SmMg2H7 (space group P41212), (001) surface, ending in H over half a plane of H, Mg and SmH3
functional: r²SCAN
outer atoms move out from slab middle (H): -0.15 Å

SbAsSe3 (space group Pnma, #62), Se_{Sb}
functional: r²SCAN+rVV10 with HSE06 band edges
emission width at 300 K (hole capture at charge 0): 0.24 eV

Rh6IrPd (space group P4/mmm)
functional: r²SCAN
unscreened plasma energy of free electrons: 7.14 eV
least unscreened plasma energy over polarisations: 6.29 eV
lowest plasmon: 8.95 eV
plasmonic quality −ε1/ε2 at 633 nm: 1.2
sunlight absorbed by an opaque piece: 16 %
daylight through a 10 nm film: 10 %

FrNa2Ag3Sb2 (space group R-3m, #166)
functional: PET-MAD-S 1.6 (machine-learned potential)
lowest optical phonon at the zone centre (negative if imaginary): 44.61 cm⁻¹

RbK3Mo2O8 (space group P-3m1, #164)
functional: r²SCAN
electron density of states mass: 7.4 m_e
effective density of conduction states at 300 K: 5.1e+20 per cm³
distance to the next conduction band: 0.01 eV
hole mass: 9.4 m_e
hole density of states mass: 24 m_e
effective density of valence states at 300 K: 2.9e+21 per cm³

Nb2PtSi2 (space group C2/m, #12)
functional: r²SCAN
plasma frequency: 1.99 eV
rms Fermi velocity: 3.63 ×10⁵ m/s
resistivity times mean free path: 47.3 ×10⁻¹⁶ Ω m²
lowest plasma frequency: 1.71 eV
highest plasma frequency: 2.22 eV
resistivity times mean free path along best axis: 39.5 ×10⁻¹⁶ Ω m²

CuGa7Si8O28 (space group P1, #1)
functional: r²SCAN
largest atomic moment: 1.01 μB
magnetisation: 0.00 T
lead of parallel spins over the best other order: -6 meV per magnetic atom

Sr3Mg2Au4 (space group C2/m, #12)
functional: r²SCAN
permittivity at 633 nm (ε1): -9.9
permittivity at 633 nm (ε2): 12

K3Ce3MnS8 (space group R-3m, #166)
functional: HSE06
calculated least direct gap: 1.01 eV

a-Si26Al9.2Ca4.8O38.4N21.6
functional: r²SCAN
remark: a learned potential made the glass
static dielectric constant: 7.458

ZnNi4O8 (space group P6_3mc, #186)
functional: r²SCAN+U
volume: 10 Å³ per atom

antipolar orthorhombic zirconia, calculated at 300 K
functional: r²SCAN
median free path (heat carriers): 26 nm
median speed (heat carriers): 3.6 km/s
median lifetime (heat carriers): 6.7 ps

Sc3Ag3Ge2Si (space group P-62m, #189)
functional: r²SCAN
field gradient Vzz (Ge): -6.09 ×10²¹ V/m²
field gradient's asymmetry (Ge): 0.00
quadrupole coupling size (Ge): 28.9 MHz
highest NQR line (Ge): 4.81 MHz
field gradient Vzz (Si): 1.27 ×10²¹ V/m²
field gradient's asymmetry (Si): 0.00

NaAuI2 (space group R-3m, #166)
functional: HSE06
calculated band gap: 3.5 eV

YCu5As (space group P4/mmm, #123)
functional: MACE-MPA-0 (machine-learned potential)
lowest optical phonon at the zone centre (negative if imaginary): -27.94 cm⁻¹

Na2CuSe2 (space group Cmc2_1, #36)
functional: r²SCAN
energy of formation: -0.8 eV per atom